Simulation summary

Ag4HgF12 (silver mercury fluoride) in #71 / DFT-r2SCAN / total spin moment 0.00 μB/formula unit
Ca2TiSnO6 (calcium titanium tin oxide) in #14 / DFT-HSE06 / net moment per formula unit 0.00 μB
Mn2FeGaO5 (manganese iron gallium oxide) in #194 / PBE+U / total magnetic moment 0.00 μB/formula unit
barium pyrovanadate in #2 / r2SCAN+U / magnetic moment 0.00 μB per formula unit
α-MnS in Fm-3m / r2SCAN+rVV10 / net magnetic moment 0.00 μB/formula unit
Cs10Ag5MnTa4Te20 in Fddd / r2SCAN+rVV10 (remark: the magnetic order is undecided) / net magnetic moment 2.0 μB per formula unit
CaNiO2 in Fd-3m / r2SCAN+U / total magnetic moment per formula unit 2.0 μB
MnFe3 in P2/m / DFT-PBE (remark: another spin order may be lower) / total magnetic moment 7.31 μB/formula unit
Ca2Rh3Si in R-3m / DFT-r2SCAN / net magnetic moment 0.00 μB per formula unit
intermetallic Hf3Ta2CuSn3 in #193 / DFT-r2SCAN / magnetic moment per formula unit 0.00 μB
Ga3AlP4 (gallium aluminum phosphide) in #215 / DFT-HSE06 / net moment 0.00 μB/formula unit
LiLa2FeO6 in R-3 / DFT-HSE06 (remark: not the ground state) / magnetic moment 3.0 μB per formula unit